compound  symmetry  method  magnetic moment enhancement for a volume increase of 1% [%]
Co3Ni  P63/mmc  DFT (r2SCAN)  0.44